compound & symmetry & theory & remark & result \\
\hline
tantalum molybdenum oxide TaMoO4 & #109 & PBEsol & - & cell volume V (24 atoms) 271.0 Å³ \\
cesium yttrium iodide Cs3Y2I9 & #194 & r²SCAN & - & cell volume V (28 atoms) 1354 Å³ \\
sodium barium tantalum oxide NaBaTa2O6 & #123 & PBEsol & - & cell volume V (Z = 1) 129.2 Å³ \\
Tl2NpI2Cl4 & #139 & r²SCAN+U & - & cell volume V (Z = 2) 632.7 Å³ \\
gold chloride AuCl & #194 & SCAN & doubtful: it relaxed to a cell whose proportions differ from the given one's by over 8% & cell volume V 105.3 Å³; number of atoms in the cell 4; volume per atom 26.33 Å³ \\
CsAs4O6Br & P6/mmm & r²SCAN+rVV10 & - & cell volume V (12 atoms) 227.8 Å³; volume per atom 18.98 Å³ \\
niobium rhenium nitride Nb3Re2N6 & #187 & r²SCAN & - & cell volume V (Z = 1) 113.6 Å³; volume per atom 10.33 Å³ \\
CaLa2Sb2 & P4/mbm & r²SCAN+rVV10 & - & cell volume V (10 atoms) 321.9 Å³ \\
tantalum aluminum carbide Ta3Al2C & #213 & r²SCAN & - & cell volume V (Z = 4) 351.1 Å³ \\
magnesium tin bromide MgSnBr6 & #148 & r²SCAN & - & cell volume V (hexagonal axes, Z = 3) 693.2 Å³ \\
potassium bismuth copper sulfide KBiCu2S3 & #2 & r²SCAN+rVV10 & - & cell volume V 609.8 Å³; number of formula units Z 4 \\
PtSbSe & #198 & MACE-MPA-0 (machine-learned potential) & - & cell volume V 258.4 Å³; number of atoms in the cell 12 \\
tin lead silicide Sn2PbSi5 & #35 & r²SCAN & - & cell volume V (Z = 2) 409.9 Å³; volume per atom 25.62 Å³ \\
K2GeSnBi2 & P3m1 & optB86b-vdW & - & cell volume V (6 atoms) 217.1 Å³; volume per atom 36.19 Å³ \\
Fe3CoGa intermetallic & #8 & r²SCAN & - & cell volume V 239.2 Å³; number of atoms in the cell 20; volume per atom 11.96 Å³ \\
ScCmGe2O7 & #5 & r²SCAN & - & cell volume V 295.5 Å³; number of atoms in the cell 22 \\
YRe2SiC & #63 & PET-OMat-S (machine-learned potential) & - & cell volume V (20 atoms) 314.3 Å³ \\
UNBr & #129 & r²SCAN+rVV10 & - & cell volume V 119.7 Å³; number of formula units Z 2 \\
erbium nickel boride ErNi2B2 & #15 & PBE & - & cell volume V 239.8 Å³; number of formula units Z 4 \\
lanthanum rhodium germanide LaRh2Ge2 & #139 & PBEsol & - & cell volume V 182.0 Å³; number of formula units Z 2 \\
ZnCuSn2O6 & R3 & r²SCAN & - & cell volume V (hexagonal axes, Z = 3) 341.7 Å³; volume per atom 11.39 Å³ \\
La4P3Br & #166 & r²SCAN & - & cell volume V (hexagonal axes, Z = 3) 679.7 Å³ \\
molybdenum fluoride MoF6 & #162 & r²SCAN+D3(BJ) & doubtful: two programs disagree under rev-vdW-DF2 & cell volume V (Z = 1) 95.31 Å³ \\
tantalum niobium aluminum boride TaNb2AlB8 & #191 & r²SCAN & - & cell volume V 108.6 Å³; number of atoms in the cell 12 \\
Cs2SnBr5Cl & #107 & optB88-vdW & - & cell volume V 631.8 Å³; number of formula units Z 2 \\
vanadium hafnium molybdenum carbide VHf2MoC4 & #47 & PBEsol & - & cell volume V 86.54 Å³; number of atoms in the cell 8 \\
NbPtCu4 intermetallic & #216 & r²SCAN & - & cell volume V 308.4 Å³; number of formula units Z 4; volume per atom 12.85 Å³ \\
sodium gold chloride NaAuCl2 & #12 & r²SCAN+rVV10 & - & cell volume V 199.9 Å³; number of atoms in the cell 8 \\
K2CAs2 & #12 & r²SCAN & - & cell volume V (Z = 2) 313.8 Å³ \\
americium zirconium fluoride AmZr2F11 & #72 & r²SCAN & - & cell volume V (56 atoms) 860.2 Å³ \\
Cd5OSe4 & #119 & MACE-MPA-0+D3(BJ) (machine-learned potential) & - & cell volume V 512.9 Å³; number of atoms in the cell 20; volume per atom 25.65 Å³ \\
GeSi3 & Fmm2 & GFN1-xTB (tight binding) & - & cell volume V 379.2 Å³; number of atoms in the cell 16 \\